DFT results

crystal, space group, case, functional, remark, result
GdVO4, No. 141, -, LDA+U+SOC, -, net magnetic moment 1.16 μB/atom
KNa2NpI6, No. 146, -, r²SCAN+rVV10 shifted to the HSE06 gap, -, onset of direct absorption at 1 per μm 4.63 eV; computed onset above band gap 1.02 eV; onset of direct absorption at 10 per μm 4.76 eV; direct absorption at 589 nm 0.00 per μm; efficiency of an ideal solar cell 0.5 μm thick by direct absorption 0.1 %
rock-salt ThN, -, -, r2SCAN, -, interband ε2 (3 eV) 1.2; interband ε2 (5 eV) 5.2
Zn6Ta3VO16, No. 8, -, HSE06, -, mean distance from V to its 4 nearest neighbours 1.711 Å; mean distance from Ta to its 4 nearest neighbours 1.854 Å
Fm-3m CaTe(100) on P-4m2 HgCdTe2(001) [zincblende (100)], -, -, r²SCAN+rVV10, -, work of separation 0.55 J/m²; shortest distance across 3.23 Å; interface dipole -0.58 eV
CrFeCoGe, Imm2, "(011) surface, ending in half a plane of Fe over Cr", r2SCAN, -, work function 4.29 eV
CuSiBiS, No. 160, -, PBE0, -, computed band gap 1.43 eV
SrPdUO6, No. 163, -, r2SCAN, -, distance to the next valence band 0.00 eV
TaNbW2Mo8, P-1, +2.4% biaxial strain in the (100) plane, rev-vdW-DF2, -, density of states within about 0.4 eV of the Fermi level 0.533 states/eV per atom
MgY2HfO6, No. 14, "substitutional phosphorus on the oxygen site (site 3 of 3), 1 in 24", r²SCAN+D3(BJ)-ATM, doubtful: it includes the strain energy of another functional's geometry, substitution energy 8.26 eV
LiMnTiF6, P321, -, r²SCAN+U, -, field gradient Vzz (Mn) -1.71 ×10²¹ V/m²; field gradient's asymmetry (Mn) 0.87; quadrupole coupling size (Mn) 13.7 MHz; highest NQR line (Mn) 3.70 MHz; field gradient Vzz (Ti) 8.40 ×10²¹ V/m²; field gradient's asymmetry (Ti) 0.09
CdGeIrO6, P-31c, -, r2SCAN, -, electron mass (in the ab plane) 1.3 m_e; electron mass (along c) 14 m_e
Ti2WSi2, P4/mbm, -, PET-OMAD-S (machine-learned potential), -, elastic constant C44 127.7 GPa; Poisson's ratio (Hill average) 0.234; longitudinal speed of sound in a polycrystal 6.579 km/s; transverse speed of sound in a polycrystal 3.876 km/s; elastic Debye temperature 525.8 K
"CdSnAs2(101)/ZnSnAs2(101) heterostructure, lattice match 2", -, -, r²SCAN+rVV10, not checked against measurements, valence offset (film less substrate) -0.07 eV; conduction offset (film less substrate) -0.35 eV
Ti4Fe3Rh, No. 123, -, r2SCAN, -, net magnetic moment 0.13 μB/atom
C24H24MnN6O8S2, No. 2, -, r²SCAN+rVV10, -, site moments (Mn) 4.20 μB